A vacancy on the hafnium sublattice in MgHf₂O₅ in Cmcm (Δμ at the growth limit of lowest defect ΔHf) was studied in r²SCAN with HSE06 band edges, where its defect formation energy ΔHD,q (q = -4, EF = EV) equals 17.19 eV.
Within r2SCAN, Ba₂HgF₆ in Immm is found to have a ⟨V_Bader⟩(Ba) of 23.8 Å³, a ⟨V_Bader⟩(Hg) of 18.4 Å³ and a ⟨V_Bader⟩(F) of 15.1 Å³.
Within r²SCAN+U, Li₂V(PO₄)F₂ in Pnma is found to have a formation energy from the elements of -2.8 eV per atom.
Within SevenNet-l3i5 (machine-learned potential), Mg2Cd2Zn2Se3S3 in P1 is found to have a compression modulus of 51 GPa.
La₃Cu₃Ag in C2/m was studied in r2SCAN, where its density of states at the Fermi level equals 0.77 per eV per atom.
rhombohedral BaNiF₆(112̄0)/InSe(0001) [P6₃/mmc] was studied in r²SCAN+rVV10 with HSE06 band edges, where its valence band lineup (BaNiF₆ measured from InSe) equals -3.58 eV and its conduction band lineup (BaNiF₆ measured from InSe) equals -0.72 eV.
Within evGW0@r²SCAN, AgInSTe in I2₁2₁2₁ is found to have a computed Eg of 1.2 eV.
the tetragonal PtS(101)/orthorhombic Gd₃GaO₆(110) interface was studied in r²SCAN+rVV10, where its W_sep equals 1.09 J/m^2, its closest atomic contact across the interface equals 2.10 Å and its interfacial dipole shift equals 1.77 eV.
Within r2SCAN, CaMg₂Zn₂Ga₂ in R3̄m is found to have a density of states at the Fermi level of 0.23 per eV per atom.
Within r2SCAN, Cd₂Pd₃O₈ in R3̄m is found to have a basal-plane hole effective mass of 2.9 m₀ and a hole effective mass along c of 3.0 m₀.
Tm on Li's site in Li3AlN2 in Ia-3 (in the growth that favours it most) was studied in r²SCAN with HSE06 band edges (remark: further charges may be stable), where its energy of defect formation with the Fermi level at the gap centre equals 2.73 eV.
MgCrO₄ in Cmcm was studied in DD-RSH-CAM, where its computed smallest vertical gap relative to the band gap Eg, both from DD-RSH-CAM equals 0.09 eV.
the tetragonal BaTiO₃(100)/cubic BN(100) interface was studied in r²SCAN+rVV10, where its closest atomic contact across the interface equals 1.37 Å.
Within RPA+ on r²SCAN's orbitals, W migration by the interstitial mechanism in GeO2 (rutile, charge +3, unpaired electrons: 1) (remark: this method missed its lab check) is found to have a migration energy along the [0 0 1] direction of 2.29 eV.
Within r²SCAN + SOC, Ca₂GaGeN in P2₁/m (remark: The undoped crystal's own electrons and holes change the coefficient by 10 μV/K or more up to 10¹⁹ per cm³ at 300 K, up to 10¹⁹ at 600 K and up to 10²⁰ at 900 K, and the second set's often at heavier doping and lower temperature too. Those values hang on the gap, and on giving electrons and holes the same relaxation time. r2SCAN usually makes a gap too narrow. HSE06 gives these bands a gap of 0.42 eV) is found to have an intrinsic S at 300 K of 116 μV K⁻¹, an intrinsic S at 600 K of 90 μV K⁻¹ and an intrinsic S at 900 K of 89 μV K⁻¹.
Within r²SCAN+rVV10, PrBr₃ in P6₃/m (remark: without LO-TO splitting) is found to have a highest Γ-point phonon frequency of 165 1/cm.